Simulation summary

[PBEsol] SrCaPt₂Ga₂ (P3̄m1, No. 164): mean atomic volume = 21.7 Å³/atom
[r²SCAN+rVV10] SrCl₆F₂ (P1̄, No. 2): effective mass of electrons along the crystallographic b axis = 0.17 m₀, effective mass of electrons at an angle of 11° to the normal of the (100) plane = 30 m₀
[r2SCAN] SrPtAuSb₂ (P2₁/m, No. 11): abs. cross section per particle volume (small sphere in water, 400–700 nm) = 19 μm²/μm³, abs. cross section per particle volume (small sphere in water, 700–1350 nm) = 7.5 μm²/μm³
[r²SCAN with spin–orbit coupling] orthorhombic SrPbO3 (Pnma) (remark: The undoped crystal's own electrons and holes change the coefficient by 10 μV/K or more up to 10¹⁹ per cm³ at 900 K, and the second set's often at heavier doping and lower temperature too. Those values hang on the gap, and on giving electrons and holes the same relaxation time. r2SCAN usually makes a gap too narrow): S_a (undoped, 600 K) = -342 μV K⁻¹, S_a (undoped, 900 K) = -319 μV K⁻¹, intrinsic Seebeck coefficient along the b axis at 600 K = -391 μV K⁻¹, intrinsic Seebeck coefficient along the b axis at 900 K = -334 μV K⁻¹, intrinsic c-axis thermopower at 600 K = -292 μV K⁻¹, intrinsic c-axis thermopower at 900 K = -290 μV K⁻¹
[r2SCAN] gamma-Cu₉Ga₄, dilute Al impurity (remark: it replaces Cu): enthalpy of dissolution per solute atom at saturation = -0.14 eV, ΔV = 2.5 Å³ per solute atom
[r²SCAN with the coupling to phonons] MgSc₅S₆ (P3̄m1, No. 164), spin-orbit: if heavy: Sommerfeld coefficient γ (r2SCAN, SOC-corrected where applicable) = 23.25 mJ/(mol K²)
[r²SCAN+U] SrNi₂(PO₄)₂ (P1̄, No. 2): calculated band gap = 3.70 eV
[PBEsol] Zn₂Cr₃AlSe₈ (R3̄m, No. 166), neutral chromium self-interstitial (Crᵢ), 28 atoms per supercell, pure elements as reference: formation enthalpy = 2.18 eV